According to PET-OMat-S (machine-learned potential), Co2Pd2Cu [I4mm] (remark: without LO-TO splitting) has a top zone-centre optical mode of 254 1/cm.